DFT results

r2SCAN+rVV10 predicts that the (112̄0) surface of LaCaPS in R3m, rhombohedral (terminated by LaCaPS over LaCaPS, from the bulk band edges) has a surface IP of 4.28 eV.
r2SCAN predicts that TlRa₂Cu₂CmO₇ in Pmm2, orthorhombic has a Cu-site μ_spin magnitude (incl. SOC) of 0.46 μB and an absolute local spin moment on curium including SOC of 6.26 μB.
r2SCAN predicts that a dilute As impurity in TiNiSi-type CoMnGe (remark: it replaces Ge) has a solution energy E_sol at solute saturation of 0.37 eV and a volume change of 1.5 Å³ per solute atom.
r2SCAN+U gives the sodium titanium chloride Na₂TiCl₄ in Pbam, orthorhombic a magnetic transition temperature (MFA) of 30 K, a Curie–Weiss temperature of -30 K and a spin-wave velocity along the slowest direction of 0.48 km/s.
HSE06 predicts that KInS in P21/m (+2% biaxial strain in the (001) plane) has a calculated band gap of 1.34 eV.
HSE06 predicts that the strontium manganese hafnium oxide Sr₂MnHfO₆ in I4/m, tetragonal has a calculated band gap of 3.51 eV.
r2SCAN gives the lithium gold fluoride LiAuF₅ in P1̄, triclinic a convex hull distance ΔE_hull of 27 meV/atom, a cohesion energy of 3.07 eV atom⁻¹, a density of 5.15 g/cc and a spin-orbit-corrected formation energy per atom of -1.757 eV atom⁻¹.
r2SCAN gives the (112) surface of AlPO₄ in P4₂/m, tetragonal (remark: perhaps lowered by a distortion) an E_surf of 0.62 J/m2.
M11-L predicts that the barium silver zinc silicide BaAg₂ZnSi in Imm2, orthorhombic has a mean density of states in a window of roughly ±0.4 eV centred on EF of 0.356 states/eV per atom.
r2SCAN gives intermetallic Pd₂PtAgAu₄ in P4/mmm, tetragonal a bare intraband plasma frequency ħω_p of 6.30 eV, a lowest principal unscreened plasma frequency of 5.90 eV, a lowest plasmon frequency of 22.27 eV, a quasi-static Q_LSPR (−ε1/ε2) at 633 nm of 0.59, a total solar absorptance of an opaque surface of 34 % and a daylight transmission at 10 nm thickness of 32 %.
SevenNet-0+D3(BJ) (machine-learned potential) gives SiO2 in C2 (-2.4% biaxial strain in the (010) plane, other dimensions held) a strain energy Es of 4.004 meV/atom and a half-trace of the in-plane stress tensor (compression negative) of -1.830 GPa.
r2SCAN gives the (111) surface of La2Cu2O5 in Pbam (ending in O (out of LaCuO) over La, Cu, O, O, LaCu (out of LaCuO) and O, from the bulk band edges) a surface IP of 4.86 eV.
r2SCAN gives the (101) surface of rutile ZnF2 in P42/mnm (ending in F over Zn) an E_surf of 0.69 J/m2.
HSE06 predicts that K2FeTeO6 in R-3m has a calculated band gap of 0.09 eV.
r2SCAN+rVV10 predicts that BiCu3O4 in P-1 has a formation energy from the elements of -0.82 eV atom⁻¹.
SG4 predicts that CoAsTe in Pmn2₁, orthorhombic has a cell volume per atom of 17.7 Å³/atom.
r2SCAN predicts that NaNbAs2O7 in P1 has a convex hull distance ΔE_hull of 29 meV/atom, a cohesion energy of 4.95 eV atom⁻¹ and a density of 4.12 g/cc.
r2SCAN gives the (11-20) surface of Fe3Co2Al3 in R3m (ending in Fe3Co2Al3 over Fe3Co2Al3) a local magnetic moment of the topmost Co atoms of 1.44 μB.
r2SCAN gives intermetallic Ca₂Au₂Ga in C2/m, monoclinic a R at λ = 450 nm of 52 %, a R at λ = 550 nm of 59 %, a R at λ = 633 nm of 63 % and a R at λ = 650 nm of 63 %.
r2SCAN with HSE06 band edges gives Hᵢ in ordered GaSb₀.₁₂₅As₀.₈₇₅ in F4̄3m, cubic (in the growth environment that most promotes this defect) an energy of formation for net charge +1 with the electron chemical potential at the VBM of 1.55 eV and an energy of formation for net charge -1 with the electron chemical potential at the VBM of 2.84 eV.
r2SCAN + SOC predicts that holes in the valence band of ZrCa₂Si₄O₁₂ in P2₁/m, monoclinic has a maximum PF/τ at 300 K of 7.7 ×10¹⁰ W/(m K² s), a maximum PF/τ at 600 K of 10 ×10¹⁰ W/(m K² s) and a maximum PF/τ at 900 K of 12 ×10¹⁰ W/(m K² s).
r2SCAN gives Cu₂Ce₂O₂TeSe in P4mm, tetragonal an electron occupation of the 4p subshell per selenium atom of 4.8 and a DOS-weighted average of E − E_VBM over occupied Se 4p states of -4.63 eV.
r2SCAN gives intermetallic LaCuGa₂ in Cmmm, orthorhombic a main component Vzz of the EFG tensor at La of 2.90 ×10²¹ V/m², an asymmetry parameter η of the La EFG tensor of 0.38, a La quadrupolar coupling magnitude of 14.4 MHz, a frequency of the uppermost La NQR line of 3.05 MHz, a main component Vzz of the EFG tensor at Cu of -1.19 ×10²¹ V/m² and an asymmetry parameter η of the Cu EFG tensor of 0.08.
r2SCAN+rVV10 with HSE06 band edges predicts that LuPO₄(100) on top of Y₂GeO₅(201̄) has a VBM of LuPO₄ relative to Y₂GeO₅ of -0.742 eV and a CBM of LuPO₄ relative to Y₂GeO₅ of 1.69 eV.